{"formula": "TiSiN2O", "sg": "Cm", "xc": "DFT (PBE)", "cell volume V (Z = 4) [Å³]": 266.5}
{"formula": "RuPt", "sg": "Pmma", "xc": "MACE-MPA-0 (machine-learned potential)", "unit cell volume (4 atoms) [Å³]": 58.26}
{"formula": "Pt2Si3", "sg": "P63/mmc", "xc": "DFT (PBE)", "volume of the unit cell [Å³]": 162.7, "number of atoms in the cell": 10}
{"formula": "SiSF8", "sg": "P1", "xc": "r2SCAN+rVV10", "unit cell volume (Z = 1) [Å³]": 133.1}
{"formula": "ErAlH6", "sg": "R-3m", "xc": "SevenNet-l3i5 (machine-learned potential)", "volume of the unit cell (hexagonal axes) [Å³]": 200.9, "number of formula units Z": 3}
{"formula": "Y2InAs", "sg": "Cmcm", "xc": "r2SCAN+rVV10", "volume of the unit cell [Å³]": 419.5, "number of formula units Z": 4, "volume per atom [Å³]": 26.22}
{"formula": "Ra2AcBiO6", "sg": "R-3", "xc": "DFT (r2SCAN)", "unit cell volume (hexagonal axes) [Å³]": 548.7, "number of formula units Z": 3}
{"formula": "TlInZr2O6", "sg": "Amm2", "xc": "DFT (PBE)", "volume of the conventional unit cell (20 atoms) [Å³]": 421.4}
{"formula": "BiSBr", "sg": "Pnma", "xc": "DFT (PBE)", "unit cell volume [Å³]": 384.5, "number of formula units Z": 4, "volume per atom [Å³]": 32.04}
{"formula": "ZrSiC2", "sg": "R3m", "xc": "DFT (PBE)", "unit cell volume (hexagonal axes, Z = 3) [Å³]": 161.4}
{"formula": "Mg2Mn3AlTe8", "sg": "R-3m", "xc": "DFT (PBEsol)", "unit cell volume (hexagonal axes) [Å³]": 1160, "number of formula units Z": 3, "volume per atom [Å³]": 27.62}
{"formula": "Cs4SrCaMg2Bi4", "sg": "I-42m", "xc": "DFT (r2SCAN)", "volume of the conventional unit cell [Å³]": 1037, "number of formula units Z": 2}
{"formula": "BaPdGa", "sg": "P4/nmm", "xc": "MACE-MPA-0 (machine-learned potential)", "volume of the unit cell (Z = 2) [Å³]": 175.1}
{"formula": "Sc3Hf5N8", "sg": "R-3m", "xc": "DFT (r2SCAN)", "unit-cell volume (hexagonal axes) [Å³]": 551.0, "number of atoms in the cell": 48}
{"formula": "CdZnO2", "sg": "R3m", "xc": "PET-OMat-S (machine-learned potential)", "unit-cell volume (hexagonal axes, 12 atoms) [Å³]": 175.2}
{"formula": "SrNiP", "sg": "P-6m2", "xc": "rMS-RPBEl", "cell volume V [Å³]": 60.94, "number of atoms in the cell": 3}